Computed values

The (001) surface of LaAuBi₂ (P4/nmm) (La termination above Bi) was studied in r2SCAN+rVV10, where its electron work function equals 3.0 eV.
Oᵢ in Ba₃V₂O₈ (R3̄m) (in the growth limit that most favours this defect) was studied in r2SCAN with HSE06 band edges, where its formation energy (EF = Eg/2) equals 1.93 eV.
CdHg3Te4 (I-42m) was studied in vdW-DF2, where its ΔEf equals -0.1 eV per atom.
Within r2SCAN, Li2UMo2O10 (P-1) is found to have an ωLO,max of 955 cm^-1.
Within r2SCAN+rVV10, C₄H₇NO₆P₂S₂ (P1̄) is found to have a hull distance of 165 meV/atom, a cohesive energy Ec of 4.59 eV per atom and a density ρ of 2.09 g/cm^3.
alpha-As₂Te₃ (C2/m) was studied in vdW-DF-cx, where its effective isotropic Poisson ratio equals 0.217, its elastic modulus C11 equals 57.7 GPa, its elastic modulus C12 equals 11.3 GPa and its elastic modulus C13 equals 14.8 GPa.
Within r2SCAN, HgAsP (I2₁2₁2₁) (remark: doubtful) is found to have a V/N of 24 A^3/atom.
Within r2SCAN+rVV10, the NaTaO₃(120) (orthorhombic perovskite structure)–Ni(111) interface (remark: this method failed a lab check: a work of adhesion's change between two substrates) is found to have an ideal work of separation of 1.11 J/m2, an effective work of adhesion min(W_sep, 2γ_metal) of 1.11 J/m2 and an equilibrium contact angle of 123 deg.
Yb₂FeC₄ (Ibam) was studied in r2SCAN, where its elastic tensor component C11 equals 236 GPa, its elastic tensor component C12 equals 81.6 GPa, its elastic tensor component C13 equals 33.0 GPa, its elastic tensor component C22 equals 156 GPa, its elastic tensor component C23 equals 32.6 GPa and its elastic tensor component C33 equals 270 GPa.
Measurements on TiOCl (Pmmn) find a formation enthalpy of -180 kcal/mol (298 K). TiOCl (Pmmn) was studied in r2SCAN+D4, where its ΔEf equals -2.7 eV per atom.
K₅NaO₂Se (P4/mmm) was studied in r2SCAN+rVV10, where its hull distance equals 50 meV/atom, its cohesive energy Ec equals 2.79 eV per atom and its density ρ equals 2.10 g/cm^3.
Hᵢ in KCu₄AsS₄ (P2₁) was studied in r2SCAN with HSE06 band edges, where its E_ZPL (hole capture, initial charge 0) equals 1.22 eV, its relaxation energy E_rel (hole capture, initial charge 0) equals 0.38 eV, its mean phonon energy Eph for capture of a hole by the 0 charge state equals 17 meV, its lower limit of the Huang-Rhys parameter for hole capture at q = 0 equals 22.7, its classical barrier height Eb for nonradiative h⁺ capture at q = 0 equals 0.45 eV and its emission maximum assuming radiative hole capture by a center of charge 0 equals 0.83 eV.
Sr₃TeO₆ (R3̄) was studied in r2SCAN, where its bulk modulus K equals 97 GPa.
Lu₃ScGe₄ (Cm) (biaxial ε∥ = -2%, (010) plane) was studied in r2SCAN, where its longest Ge bond length in the first coordination shell equals 3.089 angstrom and its strain component in the direction normal to (010) equals 1.249 %.
ZrNi₃Zn₂ (P3̄m1) was studied in r2SCAN, where its a-axis lattice constant equals 4.181 angstrom and its length of lattice vector c equals 10.41 angstrom.
ZrNi4Rh (F-43m) was studied in r2SCAN, where its interband ε2 at 3 eV equals 16 and its interband ε2 at 5 eV equals 9.3.